First-principles data

tetragonal GaLa5Ni2 (I4/mcm, no. 140); r²SCAN; Im ε_inter at ħω = 3 eV: 10; Im ε_inter at ħω = 5 eV: 4.8
Tb3InN (Pm-3m); r²SCAN; Im ε_inter at ħω = 3 eV: 12; Im ε_inter at ħω = 5 eV: 6.8
Ta2Ru3Rh3 (Pmmm); r²SCAN; Im ε_inter at ħω = 3 eV: 31; Im ε_inter at ħω = 5 eV: 13
CoIrAl2 (Fm-3m); r²SCAN; Im ε_inter at ħω = 3 eV: 11; Im ε_inter at ħω = 5 eV: 6.8
tetragonal CaNi4Si4Y (P4/mmm, no. 123); r²SCAN; Im ε_inter at ħω = 0.5 eV: 66; Im ε_inter at ħω = 0.75 eV: 44; Im ε_inter at ħω = 1 eV: 28; Im ε_inter at ħω = 1.25 eV: 16; Im ε_inter at ħω = 1.5 eV: 12; Im ε_inter at ħω = 2 eV: 8.4
rhombohedral PS4Sc8Se3 (R-3m, no. 166); r²SCAN; Im ε_inter at ħω = 3 eV: 3.0; Im ε_inter at ħω = 5 eV: 8.3
LaScB12 (P4/mmm); r²SCAN; Im ε_inter at ħω = 3 eV: 9.3; Im ε_inter at ħω = 5 eV: 9.1
hexagonal ytterbium (Yb) (P63/mmc, no. 194); r²SCAN; Im ε_inter at ħω = 0.5 eV: 70; Im ε_inter at ħω = 0.75 eV: 42; Im ε_inter at ħω = 1 eV: 30; Im ε_inter at ħω = 1.25 eV: 22; Im ε_inter at ħω = 1.5 eV: 20; Im ε_inter at ħω = 2 eV: 18
monoclinic Ca5MgNi4 (C2/m, no. 12); r²SCAN; Im ε_inter at ħω = 0.5 eV: 57; Im ε_inter at ħω = 0.75 eV: 35; Im ε_inter at ħω = 1 eV: 26; Im ε_inter at ħω = 1.25 eV: 19; Im ε_inter at ħω = 1.5 eV: 13; Im ε_inter at ħω = 2 eV: 11
tetragonal B2Mg2PdRh5 (P4/mbm, no. 127); r²SCAN; Im ε_inter at ħω = 3 eV: 11; Im ε_inter at ħω = 5 eV: 6.7
NiCu3 (Pm-3m); r²SCAN; Im ε_inter at ħω = 0.5 eV: 24; Im ε_inter at ħω = 0.75 eV: 50; Im ε_inter at ħω = 1 eV: 41; Im ε_inter at ħω = 1.25 eV: 27; Im ε_inter at ħω = 1.5 eV: 20; Im ε_inter at ħω = 2 eV: 20
orthorhombic Al5IrNiSr (Imm2, no. 44); r²SCAN; Im ε_inter at ħω = 0.5 eV: 66; Im ε_inter at ħω = 0.75 eV: 37; Im ε_inter at ħω = 1 eV: 35; Im ε_inter at ħω = 1.25 eV: 31; Im ε_inter at ħω = 1.5 eV: 23; Im ε_inter at ħω = 2 eV: 14
LuZrSb (I4/mmm); r²SCAN; Im ε_inter at ħω = 0.5 eV: 46; Im ε_inter at ħω = 0.75 eV: 44; Im ε_inter at ħω = 1 eV: 21; Im ε_inter at ħω = 1.25 eV: 14; Im ε_inter at ħω = 1.5 eV: 14; Im ε_inter at ħω = 2 eV: 12
orthorhombic AuSn2Sr (Cmcm, no. 63); r²SCAN; Im ε_inter at ħω = 3 eV: 14; Im ε_inter at ħω = 5 eV: 5.0
orthorhombic B6ReTm2 (Pbam, no. 55); r²SCAN; Im ε_inter at ħω = 3 eV: 13; Im ε_inter at ħω = 5 eV: 9.8
Sc4Rh2PdAu (R-3m); r²SCAN; Im ε_inter at ħω = 3 eV: 6.8; Im ε_inter at ħω = 5 eV: 12
orthorhombic Ga2InPd (Cmcm, no. 63); r²SCAN; Im ε_inter at ħω = 0.5 eV: 53; Im ε_inter at ħω = 0.75 eV: 47; Im ε_inter at ħω = 1 eV: 59; Im ε_inter at ħω = 1.25 eV: 60; Im ε_inter at ħω = 1.5 eV: 45; Im ε_inter at ħω = 2 eV: 34
monoclinic C3Zr4 (C2/m, no. 12); r²SCAN; Im ε_inter at ħω = 0.5 eV: 35; Im ε_inter at ħω = 0.75 eV: 26; Im ε_inter at ħω = 1 eV: 22; Im ε_inter at ħω = 1.25 eV: 17; Im ε_inter at ħω = 1.5 eV: 14; Im ε_inter at ħω = 2 eV: 14
orthorhombic AgCa2Ga5 (Cmcm, no. 63); r²SCAN; Im ε_inter at ħω = 3 eV: 16; Im ε_inter at ħω = 5 eV: 4.7
monoclinic As4NiPd5 (C2/m, no. 12); r²SCAN; Im ε_inter at ħω = 0.5 eV: 86; Im ε_inter at ħω = 0.75 eV: 60; Im ε_inter at ħω = 1 eV: 52; Im ε_inter at ħω = 1.25 eV: 38; Im ε_inter at ħω = 1.5 eV: 26; Im ε_inter at ħω = 2 eV: 16
hexagonal PtRhSi2Zn4 (P-6m2, no. 187); r²SCAN; Im ε_inter at ħω = 3 eV: 15; Im ε_inter at ħω = 5 eV: 9.6
TaIrZn (P-62m); r²SCAN; Im ε_inter at ħω = 3 eV: 17; Im ε_inter at ħω = 5 eV: 14
tetragonal CuGe2Ti (P4/nmm, no. 129); r²SCAN; Im ε_inter at ħω = 0.5 eV: 39; Im ε_inter at ħω = 0.75 eV: 25; Im ε_inter at ħω = 1 eV: 27; Im ε_inter at ħω = 1.25 eV: 35; Im ε_inter at ħω = 1.5 eV: 35; Im ε_inter at ħω = 2 eV: 26
tetragonal AuSc5Zn4 (P4/mmm, no. 123); r²SCAN; Im ε_inter at ħω = 0.5 eV: 35; Im ε_inter at ħω = 0.75 eV: 19; Im ε_inter at ħω = 1 eV: 12; Im ε_inter at ħω = 1.25 eV: 15; Im ε_inter at ħω = 1.5 eV: 20; Im ε_inter at ħω = 2 eV: 14